{"formula": "Hf3N4", "sg": "Fd-3m", "xc": "r²SCAN", "conventional cell volume (56 atoms) [Å³]": 739.2}
{"formula": "Sr₂PdO₄", "sg": "No. 55", "xc": "r²SCAN", "volume of the unit cell [Å³]": 198.5, "number of formula units Z": 2}
{"formula": "Ir₃PtAg₄", "sg": "No. 187", "xc": "GGA-PBE", "unit cell volume [Å³]": 128.5, "number of atoms in the cell": 8}
{"formula": "ordered Hf₀.₁₂₅Ti₀.₈₇₅O₂", "sg": "No. 71", "xc": "r2SCANh", "unit-cell volume [Å³]": 507.8, "number of atoms in the cell": 48}
{"formula": "TeBiCl", "sg": "No. 36", "xc": "r2SCAN+D3(BJ)", "unit-cell volume [Å³]": 397.6, "number of formula units Z": 4}
{"formula": "Au₂ZnSnTe₄", "sg": "No. 82", "xc": "B3PW91", "conventional cell volume (16 atoms) [Å³]": 509.4}
{"formula": "Ti₂WC₂Si", "sg": "No. 156", "xc": "HSE06", "unit cell volume (Z = 2) [Å³]": 141.3}
{"formula": "MnIn₂I₈", "sg": "No. 15", "xc": "r2SCAN+U+rVV10", "unit cell volume (Z = 4) [Å³]": 1795}
{"formula": "RbGeH3", "sg": "P21/m", "xc": "HSE06", "unit-cell volume (Z = 2) [Å³]": 194.7, "volume per atom [Å³]": 19.47}
{"formula": "MgIrLi₂", "sg": "No. 123", "xc": "HSE06", "conventional cell volume [Å³]": 58.80, "number of atoms in the cell": 4}
{"formula": "Nb₂Mo₃", "sg": "No. 166", "xc": "r2SCAN+SOC", "volume of the unit cell (hexagonal axes, Z = 3) [Å³]": 247.5, "volume per atom [Å³]": 16.50}
{"formula": "ScMgIn2", "sg": "Cmcm", "xc": "r²SCAN", "cell volume V [Å³]": 352.5, "number of formula units Z": 4, "volume per atom [Å³]": 22.03}
{"formula": "PbTe₅O₁₁", "sg": "No. 15", "xc": "HSE06", "cell volume V (136 atoms) [Å³]": 2279}
{"formula": "ordered In₀.₅Ga₀.₅As₀.₂₅Sb₀.₇₅", "sg": "No. 25", "xc": "HSE06", "cell volume [Å³]": 242.4, "number of atoms in the cell": 8, "volume per atom [Å³]": 30.29}
{"formula": "Cd₆S₂Se₃Te", "sg": "No. 157", "xc": "Stillinger-Weber (force field)", "unit cell volume [Å³]": 331.6, "number of atoms in the cell": 12}
{"formula": "TlCuSe", "sg": "No. 129", "xc": "vdW-DF3-opt2", "unit-cell volume (Z = 2) [Å³]": 135.8, "volume per atom [Å³]": 22.63}